DFT (r2SCAN) run on Pd6CuSb (C2/m) finished: magnetic moment per formula unit = 0.00 μB
DFT (r2SCAN) run on MgCoGe (P4/nmm) (remark: the magnetic order is undecided) finished: magnetic moment per formula unit = 0.00 μB
hybrid DFT (HSE06) run on Hf2TiSb (P4/mmm) (remark: another spin order may be lower) finished: magnetic moment per formula unit = 1.62 μB
r2SCAN+rVV10 run on CrZn3P4 (P-1) finished: magnetic moment per formula unit = 0.00 μB
DFT (r2SCAN) run on ZrAg3Si (P4/m) finished: magnetic moment per formula unit = 0.00 μB
DFT (r2SCAN) run on Zr3S (Cmcm) finished: magnetic moment per formula unit = 0.00 μB
DFT (r2SCAN) run on SrTl (Pm-3m) finished: magnetic moment per formula unit = 0.00 μB
DFT (r2SCAN) run on CsNaF2 (Cmcm) finished: magnetic moment per formula unit = 0.00 μB
DFT (r2SCAN) run on MgFe48Sn15 (Fmm2) finished: magnetic moment per formula unit = 127.20 μB
DFT (PBE) run on CoFe (Cmme) (remark: another spin order may be lower) finished: magnetic moment per formula unit = 4.30 μB
DFT (r2SCAN) run on Cs4CaMn3F12 (R-3m) (remark: another spin order may be lower) finished: magnetic moment per formula unit = 5.0 μB
BEEF-vdW run on Ca2MgNi2O6 (Amm2) (remark: another spin order may be lower) finished: magnetic moment per formula unit = 1.81 μB
DFT (r2SCAN) run on Cs3Au4Tl (Pmmn) finished: magnetic moment per formula unit = 0.00 μB
DFT (PBE) run on orthorhombic GdTiO3 finished: magnetic moment per formula unit = 6.0 μB
DFT (r2SCAN) run on LiInSb (F-43m) finished: magnetic moment per formula unit = 0.00 μB
DFT (PBEsol) run on Ti3VO8 (Immm) (remark: another spin order may be lower) finished: magnetic moment per formula unit = 1.00 μB
LDA+U run on GdCo3B2 (P6/mmm) (remark: other calculations of this phase find no net moment) finished: magnetic moment per formula unit = 7.01 μB
DFT (r2SCAN) run on FrIrF6 (R-3) (remark: another spin order may be lower) finished: magnetic moment per formula unit = 2.0 μB
DFT (PBEsol) run on Y2ZnH2 (I4/mmm) finished: magnetic moment per formula unit = 0.00 μB
PBE+U run on Ca2CoAsO6 (C2/m) finished: magnetic moment per formula unit = 0.00 μB
DFT (r2SCAN) run on BaPoO3 (R-3) finished: magnetic moment per formula unit = 0.00 μB
LDA (VWN) run on Pt2RhCo4Ni (P4/mmm) (remark: another spin order may be lower) finished: magnetic moment per formula unit = 8.88 μB
revPBE run on Fe3Co (Cmmm) finished: magnetic moment per formula unit = 8.78 μB
WC run on CrCu3 (Pm-3m) finished: magnetic moment per formula unit = 0.00 μB
DFT (r2SCAN) run on Li4Ca3Mn2N6 (C2/m) finished: magnetic moment per formula unit = 0.00 μB
DFT (PBEsol) run on Ti3Cr2Mn3C3 (P4/mmm) (remark: the magnetic order is undecided) finished: magnetic moment per formula unit = 1.53 μB
rVV10 run on NbV2S6 (R-3) (remark: another spin order may be lower) finished: magnetic moment per formula unit = 1.75 μB
hybrid DFT (HSE06) run on ZnMn2S4 (I41/amd) (remark: the magnetic order is undecided) finished: magnetic moment per formula unit = 0.00 μB
DFT (r2SCAN) run on Co2Cr3O12 (R-3) finished: magnetic moment per formula unit = 0.00 μB
DFT (r2SCAN) run on WMn3B4 (Cm) finished: magnetic moment per formula unit = 7.16 μB
DFT (PBEsol) run on K2MoCl3Br3 (R3m) (remark: another spin order may be lower) finished: magnetic moment per formula unit = 2.00 μB
DFT (r2SCAN) run on La2NiSnO6 (P21/c) finished: magnetic moment per formula unit = 0.00 μB